compound	space group	case	method	result	observed
layered LiO2Ti	-	-	r2SCAN, harmonic	r2SCAN ratio of the top to the bottom of the first phonon gap (1 if gapless) 1; r2SCAN zero-point vibrational energy 64.5 meV atom⁻¹; S_vib(298 K, r2SCAN) 69.2 J/(mol K); harmonic vibrational heat capacity per unit volume at 298 K calculated with r2SCAN 3.56 MJ/(m³·K)	-
lithium magnesium hydride (Li2MgH4)	Pbam	-	r2SCAN+rVV10, harmonic	r2SCAN ratio of the top to the bottom of the first phonon gap (1 if gapless) 1.03; r2SCAN zero-point vibrational energy 124.0 meV atom⁻¹; S_vib(298 K, r2SCAN) 74.9 J/(mol K)	-
FeB-type SiTi	Pnma	-	r2SCAN, harmonic	r2SCAN ratio of the top to the bottom of the first phonon gap (1 if gapless) 1.05; r2SCAN zero-point vibrational energy 55.3 meV atom⁻¹; S_vib(298 K, r2SCAN) 39.4 J/(mol K)	standard entropy 49 J/(mol K) (orthorhombic, 298 K)
Sc-Zr compound ScZr3	P6_3/mmc	-	r2SCAN, harmonic	r2SCAN ratio of the top to the bottom of the first phonon gap (1 if gapless) 1; r2SCAN zero-point vibrational energy 27.0 meV atom⁻¹; S_vib(298 K, r2SCAN) 142.8 J/(mol K)	-
Ge2O7Y2	P4_32_12	-	r2SCAN, harmonic	r2SCAN ratio of the top to the bottom of the first phonon gap (1 if gapless) 1.22; r2SCAN zero-point vibrational energy 70.4 meV atom⁻¹; S_vib(298 K, r2SCAN) 211 J/(mol K)	-
La-Ni-Rh compound La2Ni3Rh	R-3m	-	r2SCAN, harmonic	r2SCAN ratio of the top to the bottom of the first phonon gap (1 if gapless) 1; r2SCAN zero-point vibrational energy 23.8 meV atom⁻¹; S_vib(298 K, r2SCAN) 238.8 J/(mol K)	-
lanthanum indium sulfide (LaInS3)	Pnma	element: In	r2SCAN+rVV10, harmonic	r2SCAN ratio of the top to the bottom of the first phonon gap (1 if gapless) 1; r2SCAN zero-point vibrational energy 33.6 meV atom⁻¹; S_vib(298 K, r2SCAN) 162.0 J/(mol K); centroid of the In-projected phonon DOS calculated with r2SCAN 122 cm-1; indium mean force constant ⟨F⟩ calculated with r2SCAN 129 N/m; single-axis r.m.s. atomic displacement √⟨u²⟩ of In at T = 0 K (r2SCAN meta-GGA) 0.0388 Å	-
CsTe2O6	R-3m	-	r2SCAN, harmonic	r2SCAN ratio of the top to the bottom of the first phonon gap (1 if gapless) 1.02; r2SCAN zero-point vibrational energy 60.4 meV atom⁻¹; S_vib(298 K, r2SCAN) 212.4 J/(mol K)	-
anti-rutile NTi2	-	-	r2SCAN, harmonic	r2SCAN ratio of the top to the bottom of the first phonon gap (1 if gapless) 1.24; r2SCAN zero-point vibrational energy 67.0 meV atom⁻¹; S_vib(298 K, r2SCAN) 51.6 J/(mol K)	-
Ca2Al2Ge2Te	P3m1	-	r2SCAN, harmonic	r2SCAN ratio of the top to the bottom of the first phonon gap (1 if gapless) 1; r2SCAN zero-point vibrational energy 33.0 meV atom⁻¹; S_vib(298 K, r2SCAN) 228.2 J/(mol K)	-
manganese cobalt boride (Mn2CoB2)	P4/mbm	-	r2SCAN, harmonic	r2SCAN ratio of the top to the bottom of the first phonon gap (1 if gapless) 1.51; r2SCAN zero-point vibrational energy 67.9 meV atom⁻¹; S_vib(298 K, r2SCAN) 84.5 J/(mol K); harmonic vibrational heat capacity per unit volume at 298 K calculated with r2SCAN 3.485 MJ/(m³·K)	-
Ba2TiO4	P21/c	-	r2SCAN, harmonic	r2SCAN ratio of the top to the bottom of the first phonon gap (1 if gapless) 1.11; r2SCAN zero-point vibrational energy 53.2 meV atom⁻¹; S_vib(298 K, r2SCAN) 193.2 J/(mol K)	standard entropy 196.6 J/(mol K) (monoclinic, 298 K)
beryllium molybdenum oxide (BeMoO4)	P-1	-	r2SCAN+rVV10, harmonic	r2SCAN ratio of the top to the bottom of the first phonon gap (1 if gapless) 1.2; r2SCAN zero-point vibrational energy 88.7 meV atom⁻¹; S_vib(298 K, r2SCAN) 94.8 J/(mol K)	-
zirconium nitride (Zr4N5)	I4/m	-	r2SCAN, harmonic	r2SCAN ratio of the top to the bottom of the first phonon gap (1 if gapless) 1.05; r2SCAN zero-point vibrational energy 64.4 meV atom⁻¹; S_vib(298 K, r2SCAN) 171.9 J/(mol K)	-
neodymium aluminum nitride (Nd8Al3N6)	P-3m1	-	r2SCAN, harmonic	r2SCAN ratio of the top to the bottom of the first phonon gap (1 if gapless) 1; r2SCAN zero-point vibrational energy 41.6 meV atom⁻¹; S_vib(298 K, r2SCAN) 479 J/(mol K)	-